compound & symmetry & case & functional & result \\
\hline
rhombohedral NbCu$_{3}$SeS$_{3}$ & R3m, #160 & p-type transport & r²SCAN + SOC & peak relaxation-time-normalized power factor at 300 K with S at least 100 μV K⁻¹ in absolute value 14 ×10¹⁰ W/(m K² s) \\
trigonal V$_{2}$GdRb$_{3}$O$_{8}$ & P$\bar{3}$m1, #164 & - & r2SCAN meta-GGA & convex hull distance ΔE$_{hull}$ 0.0 meV atom⁻¹; atomisation energy per atom 5.51 eV atom⁻¹; ρ$_{calc}$ 4.30 g/cc \\
MnCrS4 & P2/m & - & r²SCAN+rVV10 & abs. cross section per particle volume (small sphere in water, 400–700 nm) 13 μm²/μm³; abs. cross section per particle volume (small sphere in water, 700–1350 nm) 8.4 μm²/μm³ \\
tetragonal CoMn$_{2}$B$_{2}$ & P4/mbm, #127 & - & r²SCAN + SOC & orbital moment μ$_{L}$ of Co for spins parallel to the c axis 0.047 μB; Co orbital moment for magnetization along the a axis 0.052 μB \\